We ran G0W0 with the Bethe-Salpeter equation (from r2SCAN) on ordered Mg0.8Zn0.2O [#87] and found that its energy of the lowest direct exciton by G0W0 and the Bethe-Salpeter equation is 6.53 eV and its computed binding energy of the exciton that the optical gap counts is 0.40 eV.